BaMgMoF<sub>7</sub> in P2<sub>1</sub>/c, #14 by r2SCAN+U => calculated band-gap energy 5.1 eV
chalcopyrite CdSiAs<sub>2</sub>, biaxially strained by +2% in the (100) plane, cell otherwise fixed by HSE06 hybrid DFT => calculated band-gap energy 1.1 eV [experiment: unstrained CdSiAs2 (chalcopyrite, I-42d): band gap 1.55 eV]